compound; space group; method; result
CaLa2O4; Fd-3m, No. 227; r²SCAN; "unit-cell volume 1043 Å³; number of formula units Z 8; volume per atom 18.63 Å³"
TaNbPt3; Cmcm, No. 63; r2SCAN+D3(BJ); unit-cell volume (20 atoms) 315.9 Å³
Ba2AgTaO5; P4/mmm, No. 123; r²SCAN; "unit-cell volume 144.9 Å³; number of formula units Z 1; volume per atom 16.10 Å³"
LiReN2; P6_3/mmc, No. 194; r²SCAN; unit-cell volume (Z = 2) 73.20 Å³
ZrTi2VSi4; Pmm2; LDA; "unit-cell volume 117.3 Å³; number of atoms in the cell 8"
Nb2WTaMo; Amm2, No. 38; r²SCAN; "unit-cell volume 340.0 Å³; number of formula units Z 4"
orthorhombic zinc germanium dinitride; -; r2SCANh; unit-cell volume (16 atoms) 180.3 Å³
niobium(IV) selenide; Pa-3, No. 205; r2SCAN+rVV10; "unit-cell volume 261.0 Å³; number of atoms in the cell 12"
ordered Sr0.5Ca0.5Ga3; I-4m2, No. 119; r2SCAN+rVV10; unit-cell volume (32 atoms) 681.6 Å³
HfMoZrCN2; Cmcm, No. 63; HSE06; "unit-cell volume 273.3 Å³; number of formula units Z 4"
sinoite (disilicon dinitride oxide); -; r²SCAN; "unit-cell volume (Z = 4) 237.4 Å³; volume per atom 11.87 Å³"
CsFeNiAs2; Pmma; r²SCAN; "unit-cell volume 472.0 Å³; number of atoms in the cell 20; volume per atom 23.60 Å³"
Y2Cu2Cd; Cmmm, No. 65; r²SCAN; unit-cell volume (Z = 2) 212.2 Å³
In2AlGaMg2O8; Pm, No. 6; SevenNet-l3i5 (machine-learned potential); "unit-cell volume 165.3 Å³; number of formula units Z 1"
zinc-blende GaSb; F-43m; rSCAN; "unit-cell volume 230.6 Å³; number of atoms in the cell 8"
Ba2MgSnSe5; Cmc2_1, No. 36; r2SCAN+rVV10; "unit-cell volume (36 atoms) 1053 Å³; volume per atom 29.24 Å³"